First-principles data

monoclinic K6H3ClF2 (C2/m)
functional: DFT-r2SCAN
convex hull distance ΔE_hull: 31 meV/atom
E_coh per atom: 2.73 eV/atom
volumetric mass density: 1.88 g/cc

TlPbI2Cl (Cmcm)
functional: r²SCAN+rVV10
convex hull distance ΔE_hull: 16 meV/atom
E_coh per atom: 2.87 eV/atom
volumetric mass density: 6.29 g/cc
heat of formation with spin-orbit effects included: -0.848 eV/atom

monoclinic SrS3O10 (P21/c)
functional: DFT-r2SCAN
convex hull distance ΔE_hull: 0.0 meV/atom
E_coh per atom: 4.52 eV/atom
volumetric mass density: 2.68 g/cc

In2AlCrSe6 (C2/c)
functional: DFT-r2SCAN
convex hull distance ΔE_hull: 78 meV/atom
E_coh per atom: 3.45 eV/atom
volumetric mass density: 5.33 g/cc

SnNb3(PO4)6 (R3)
functional: DFT-r2SCAN
convex hull distance ΔE_hull: 0.0 meV/atom
E_coh per atom: 5.78 eV/atom
volumetric mass density: 3.31 g/cc
heat of formation with spin-orbit effects included: -2.516 eV/atom

monoclinic CaZn2F6 (C2/m)
functional: DFT-r2SCAN
convex hull distance ΔE_hull: 37 meV/atom
E_coh per atom: 4.25 eV/atom
volumetric mass density: 3.88 g/cc

monoclinic C9H10BrNO (Cc)
functional: r²SCAN+rVV10
convex hull distance ΔE_hull: 261 meV/atom
E_coh per atom: 4.74 eV/atom
volumetric mass density: 1.70 g/cc

hexagonal Ba2(HF)3(AsF6)(BF4)2F (P63/mmc)
functional: DFT-r2SCAN
convex hull distance ΔE_hull: 0.0 meV/atom
E_coh per atom: 4.54 eV/atom
volumetric mass density: 3.29 g/cc

orthorhombic GdDyS2Br2 (Pmm2)
functional: r²SCAN+rVV10
remark: 4f levels left out
convex hull distance ΔE_hull: 16 meV/atom
volumetric mass density: 5.14 g/cc
net magnetic moment excluding Dy 4f moments: 0.00 μB per formula unit

rhombohedral RaPb2Sb2 (R-3m)
functional: r²SCAN+rVV10
convex hull distance ΔE_hull: 0.0 meV/atom
E_coh per atom: 3.24 eV/atom
volumetric mass density: 7.83 g/cc
heat of formation with spin-orbit effects included: -0.516 eV/atom

MgIBr (P21/m)
functional: r²SCAN+rVV10
convex hull distance ΔE_hull: 13 meV/atom
E_coh per atom: 3.04 eV/atom
volumetric mass density: 4.13 g/cc
heat of formation with spin-orbit effects included: -1.442 eV/atom

trigonal Ac2O2S (P-3m1)
functional: DFT-r2SCAN
convex hull distance ΔE_hull: 0.0 meV/atom
E_coh per atom: 6.55 eV/atom
volumetric mass density: 7.77 g/cc
heat of formation with spin-orbit effects included: -3.408 eV/atom

monoclinic Co3Fe(PO4)4 (Pm)
functional: r²SCAN+U
convex hull distance ΔE_hull: 44 meV/atom
volumetric mass density: 3.77 g/cc

Gd6MgSi2S14 (P3)
functional: DFT-r2SCAN
convex hull distance ΔE_hull: 0.0 meV/atom
E_coh per atom: 5.24 eV/atom
volumetric mass density: 5.00 g/cc

monoclinic C11H12O2S2 (P21)
functional: r²SCAN+rVV10
convex hull distance ΔE_hull: 233 meV/atom
E_coh per atom: 4.72 eV/atom
volumetric mass density: 1.50 g/cc

hexagonal CsNdO2 (P63/mmc)
functional: DFT-r2SCAN
remark: 4f levels left out
convex hull distance ΔE_hull: 0.0 meV/atom
volumetric mass density: 6.34 g/cc
experiment: CsNdO2 (β-RbScO2 type, P-6m2): density = 6.28 g/cm³ (powder)

monoclinic Dy3Si3O10F (P21/c)
functional: DFT-r2SCAN
remark: 4f levels left out
convex hull distance ΔE_hull: 0.0 meV/atom
volumetric mass density: 5.94 g/cc

natrochalcite (NaCu2H3S2O10)
functional: r²SCAN+U
convex hull distance ΔE_hull: 0.0 meV/atom
volumetric mass density: 3.52 g/cc
experiment: density = 3.49 g/cm³ (natrochalcite)

YBi2FeO6 (R3)
functional: r²SCAN+U
convex hull distance ΔE_hull: 87 meV/atom
volumetric mass density: 7.68 g/cc
heat of formation with spin-orbit effects included: -1.945 eV/atom

tetragonal CuMnTe4O10 (P42/nbc)
functional: r²SCAN+U
convex hull distance ΔE_hull: 0.0 meV/atom
volumetric mass density: 5.32 g/cc
heat of formation with spin-orbit effects included: -1.252 eV/atom

tetragonal strontium trisulfide (P-421m)
functional: DFT-r2SCAN
convex hull distance ΔE_hull: 40 meV/atom
E_coh per atom: 3.86 eV/atom
volumetric mass density: 3.38 g/cc

orthorhombic TaCl2F2 (Immm)
functional: r²SCAN+rVV10
convex hull distance ΔE_hull: 15 meV/atom
E_coh per atom: 5.05 eV/atom
volumetric mass density: 5.11 g/cc
heat of formation with spin-orbit effects included: -2.501 eV/atom

C16H22N8O (C2)
functional: r²SCAN+rVV10
convex hull distance ΔE_hull: 156 meV/atom
E_coh per atom: 4.72 eV/atom
volumetric mass density: 1.33 g/cc

triclinic TlS3Cl (P-1)
functional: r²SCAN+rVV10
convex hull distance ΔE_hull: 59 meV/atom
E_coh per atom: 3.01 eV/atom
volumetric mass density: 4.26 g/cc
heat of formation with spin-orbit effects included: -0.395 eV/atom

monoclinic MgPd2F8 (C2/m)
functional: DFT-r2SCAN
convex hull distance ΔE_hull: 79 meV/atom
E_coh per atom: 3.59 eV/atom
volumetric mass density: 4.77 g/cc

rhombohedral Na2PbVCl6 (R3)
functional: r²SCAN+U+rVV10
convex hull distance ΔE_hull: 51 meV/atom
volumetric mass density: 3.45 g/cc
heat of formation with spin-orbit effects included: -1.658 eV/atom

monoclinic Ba2SnSe2S2 (P21/m)
functional: r²SCAN+rVV10
convex hull distance ΔE_hull: 0.0 meV/atom
E_coh per atom: 4.45 eV/atom
volumetric mass density: 4.76 g/cc
heat of formation with spin-orbit effects included: -1.668 eV/atom

V2O3(OH) (Pm)
functional: r²SCAN+U
convex hull distance ΔE_hull: 30 meV/atom
volumetric mass density: 4.36 g/cc

monoclinic ScPaS4 (C2/m)
functional: r²SCAN+rVV10
convex hull distance ΔE_hull: 54 meV/atom
E_coh per atom: 5.80 eV/atom
volumetric mass density: 4.47 g/cc
heat of formation with spin-orbit effects included: -1.917 eV/atom

monoclinic C14H13NO4S (P21)
functional: r²SCAN+rVV10
convex hull distance ΔE_hull: 218 meV/atom
E_coh per atom: 5.02 eV/atom
volumetric mass density: 1.56 g/cc

Cs2NiF6 (Fm-3m)
functional: r²SCAN+U
convex hull distance ΔE_hull: 0.0 meV/atom
volumetric mass density: 4.14 g/cc

Ca3ZnPu2N6 (C2/m)
functional: DFT-r2SCAN
convex hull distance ΔE_hull: 14 meV/atom
E_coh per atom: 4.73 eV/atom
volumetric mass density: 7.26 g/cc
heat of formation with spin-orbit effects included: -1.186 eV/atom